## Eu2RhIrSn4 in Amm2
DFT (r2SCAN) results
Eu 5d orbital occupancy per atom: 1.8
mean energy of the filled europium 5d states measured from the Fermi level: -3.17 eV
Eu 4f orbital occupancy per atom: 6.8
mean energy of the filled europium 4f states measured from the Fermi level: -0.32 eV
Rh 4d orbital occupancy per atom: 8.5
mean energy of the filled rhodium 4d states measured from the Fermi level: -2.47 eV

## Sr3AlSb3 in Cmce, Sr vacancy, site 8f at 0 0.19 0.15
r2SCAN+rVV10 with HSE06 band edges results
remark: further charges may be stable
unpaired-electron count n_unp at a net charge of -1: 1
unpaired-electron count n_unp at a net charge of -2: 0.00

## monoclinic ScAl3N4(010) [wurtzite (11-20)]/orthorhombic Ta3N5(110) heterojunction
r2SCAN+rVV10 with HSE06 band edges results
valence band offset ΔEv (positive if lower in the substrate): -0.37 eV
conduction band offset ΔEc (positive if lower in the substrate): 2.44 eV

## Ta4BAs in P4/mcc, No. 124
DFT (r2SCAN) results
imaginary dielectric function ε2 (interband only) at 0.5 eV: 75
imaginary dielectric function ε2 (interband only) at 0.75 eV: 54
imaginary dielectric function ε2 (interband only) at 1 eV: 44
imaginary dielectric function ε2 (interband only) at 1.25 eV: 32
imaginary dielectric function ε2 (interband only) at 1.5 eV: 29
imaginary dielectric function ε2 (interband only) at 2 eV: 24

## Mn2GeI6 in P-31m, No. 162
hybrid DFT (HSE06) results
remark: not the ground state
maximum local spin moment: 4.538 μ_B

## Mg3Al2P4 in C2/c, No. 15
hybrid DFT (HSE06) results
theoretical min. direct gap: 2.186 eV

## Ba4SiGeS4Se4 in Pm, No. 6, +0.75% [010] uniaxial strain
DFT (r2SCAN) results
energy difference ΔE with respect to the unstrained lattice: 0.266 meV atom⁻¹
uniaxial stress (+ tensile, − compressive): 0.372 GPa

## La2Pd4InGa in P-3m1
DFT (r2SCAN) results
plasma frequency: 4.54 eV
Fermi velocity vF (rms): 5.98 ×10⁵ m/s
product of electrical resistivity ρ and carrier mean free path λ: 15.3 ×10⁻¹⁶ Ω m²
plasma frequency along the direction where it is lowest: 2.89 eV
maximum plasma frequency: 5.17 eV
ρλ along the most favorable axis: 12.1 ×10⁻¹⁶ Ω m²

## PbB2HfSe6 in R-3, No. 148
MS-B86bl results
electron effective mass: 0.39 m_0

## Ba3(BO3)P in P6_3/mmc, No. 194, point defect F_{O}, growth conditions giving the lowest defect formation energy
r2SCAN with HSE06 band edges results
energy of formation for net charge -1 with the electron chemical potential at the VBM: 4.14 eV

## InAl4As2Sb3 in Cm, No. 8
DFT (PBEsol) results
minimum optical phonon frequency ω_min at the Γ point (imaginary modes negative): 39.91 cm^-1

## Ba2Cu4InGe3 in P-4m2, No. 115
DFT (r2SCAN) results
unscreened Drude plasma energy: 4.60 eV
smallest principal value of unscreened ħω_p: 3.69 eV
lowest-energy plasmon: 12.07 eV
Q_LSP (−ε′/ε″) at 633 nm: 0.48
solar absorptivity of the opaque material: 41 %
luminous transmittance of a 10 nm thick film: 44 %

## Er2C2Te in C2/c
hybrid DFT (HSE06) results
formation enthalpy: -0.83 eV per atom

## junction between KTaO3 and BaSnO3 on NdScO3(001)
a dielectric-dependent hybrid + SOC results
remark: this method failed a lab check: barrier for electrons
conduction band offset ΔEc (positive if lower in the first layer): -0.453 eV

## MgMn2SSe2 in Imm2, No. 44, fixed MgZn2SSe2 cell
DFT (r2SCAN) results
theoretical bandgap energy: 0.77 eV

## Na3U2TiN6 in C2/m, No. 12
hybrid DFT (HSE06) results
theoretical min. direct gap: 1.92 eV

## CaY2Te3 in P-3m1, No. 164
hybrid DFT (HSE06) results
minimum optical phonon frequency ω_min at the Γ point (imaginary modes negative): 78.71 cm^-1

## Pd5Au2Zn in I4/mmm, No. 139
DFT (r2SCAN) results
shear modulus: 50.1 GPa
Young's modulus E: 137 GPa
Poisson coefficient: 0.37
density ρ: 13.4 g/cm³
K: 173 GPa
AU: 0.94

## Ca2WO5 in C2, electrons
r2SCAN + SOC results
600 K Seebeck coefficient when doped to 1e+18 carriers per cubic centimeter: -745 μV/K
600 K Seebeck coefficient when doped to 1e+19 carriers per cubic centimeter: -546 μV/K
600 K Seebeck coefficient when doped to 1e+20 carriers per cubic centimeter: -349 μV/K
600 K Seebeck coefficient when doped to 1e+21 carriers per cubic centimeter: -160 μV/K

## Co3Ge7 in Im-3m, No. 229
DFT (r2SCAN) results
formation enthalpy: 0.04 eV per atom

## MgCdSe2 in P-4m2
DFT (r2SCAN) results
static relative permittivity: 8.2

## SrAu3Be in P4/nmm, No. 129
DFT (r2SCAN) results
principal EFG component Vzz at the Sr site: 1.41 ×10²¹ V/m²
asymmetry parameter η of the Sr EFG tensor: 0.00
absolute value of eQV_zz/h at the strontium nucleus: 10.4 MHz
highest ν_NQR(Sr): 1.74 MHz
principal EFG component Vzz at the Be site: -0.29 ×10²¹ V/m²
asymmetry parameter η of the Be EFG tensor: 0.00

## Hf2SnSe4Te2 in P3m1, on the lattice of Hf2TiSe4Te2
r2SCAN+D3(BJ) results
remark: without LO-TO splitting
ω_max(Γ): 239 cm^-1

## O3-type KCrO2
r2SCAN+U results
density ρ: 4.25 g/cm³